compound & symmetry & case & method & remark & VBM depth below vacuum [eV] \\
\hline
Bi$_{3}$InSb$_{2}$Te$_{9}$ & - & V$_{\mathrm{Te}}^{0}$ (site 2 of 9) in a sheet, 30-atom cell & DFT-LDA & doubtful & 4.79 \\
SrAl2SiO3N2 & P212121 & (010) surface, ending in Sr over N (out of AlN), Al (out of AlN) and O, from the bulk band edges & hybrid DFT (HSE06) & - & 6.62 \\
chalcopyrite MgSiAs2 & I-42d & (110) surface, ending in As over MgSi, from the bulk band edges & DFT (r2SCAN) & - & 5.32 \\
Ag3TaTe4 & P-43m & (100) surface, ending in half a plane of Ag over 2 Te, from the bulk band edges & hybrid DFT (HSE06) & - & 4.66 \\
CdInAsS & R3m & (11-20) surface, 6.3 Å film & r²SCAN+SOC & - & 5.58 \\
rhombohedral Sb2Te3 & R-3m & (0001) surface, ending in Te over Sb, from the bulk band edges & r²SCAN+rVV10 & - & 4.64 \\
BaSi(PO4)2 & C2/m & (11-2) surface, ending in O over O and 2 O, from the bulk band edges & DFT (r2SCAN) & - & 8.02 \\
NiCoCr$_{4}$S$_{8}$ & No. 216 & (310) slab, terminated by a half-occupied layer of Cr$_{2}$S$_{4}$ over 2 S, from the bulk band edges & hybrid DFT (HSE06) & - & 6.56 \\
ordered Hf$_{0.5}$Zr$_{0.25}$Ti$_{0.25}$Se$_{2}$ & No. 3 & nanosheet, 1 layer & DFT-LDA & - & 5.76 \\
AgBiF$_{4}$ & No. 141 & (101) slab, terminated by a half-occupied layer of F over Ag, from the bulk band edges & DFT (r2SCAN) & - & 6.44 \\
Cr$_{2}$S$_{3}$ & No. 163 & (10$\bar{1}$0) slab, terminated by Cr$_{3}$S$_{4}$ over Cr$_{2}$S$_{4}$, from the bulk band edges & DFT (r2SCAN) & - & 6.19 \\
Ba$_{3}$BiN & No. 194 & (10$\bar{1}$1) slab, terminated by a half-occupied layer of N over 2 Ba, from the bulk band edges & r²SCAN+rVV10 & - & 2.44 \\
(010) monoclinic WCdSr2O6 surface & - & outermost layer O, subsurface O, from the bulk band edges & DFT (r2SCAN) & - & 6.54 \\
Cd$_{3}$S$_{2}$Se & No. 186 & (10$\bar{1}$0) slab, 3.6 Å film & DFT-LDA & - & 5.90 \\
HfS$_{2}$ & No. 166 & (0001) slab, terminated by S over Hf, S and S, from the bulk band edges & r²SCAN+rVV10 & - & 6.56 \\
Bi$_{2}$PdO$_{4}$ & No. 130 & (111) slab, terminated by a half-occupied layer of Bi over O, O, BiPdO, O, a half-occupied layer of Bi and O, from the bulk band edges & hybrid DFT (HSE06) & - & 4.37 \\
CuGaTeS & No. 24 & (101) slab, terminated by Te over Ga, from the bulk band edges & DFT (r2SCAN) & - & 4.89 \\
Li$_{3}$PO$_{4}$ & No. 121 & (101) slab & DFT (r2SCAN) & - & 6.07 \\
Y$_{4}$Zr$_{3}$O$_{12}$ & No. 1 & (12$\bar{3}$) slab, terminated by Y$_{4}$Zr$_{3}$O$_{12}$ over Y$_{4}$Zr$_{3}$O$_{12}$, from the bulk band edges & DFT (r2SCAN) & - & 5.84 \\
ZnFeIrO$_{6}$ & No. 163 & (0001) slab, terminated by a half-occupied layer of Zn over 3 O, from the bulk band edges & hybrid DFT (HSE06) & - & 6.64 \\
Cs4BaI6 & R-3c & (11-20) surface & r²SCAN+rVV10 & - & 5.70 \\
TbFe3(BO3)4 & R32 & (11-23) surface, ending in O (out of BO) over half a plane of B, Tb, O (out of 3 O), O, O, half a plane of Fe, BO, 2 O, half a plane of O and Fe, from the bulk band edges & r²SCAN+U & 4f levels left out & 7.08 \\
NaNbN2 & R-3m & (0001) surface, ending in half a plane of Na over N, from the bulk band edges & hybrid DFT (HSE06) & The ionisation energy lies outside the usual range, so it may be wrong & 1.41 \\
CsTi$_{2}$Cl$_{7}$ & No. 11 & (100) slab, terminated by Cs over Cl, from the bulk band edges & hybrid DFT (HSE06) & - & 6.02 \\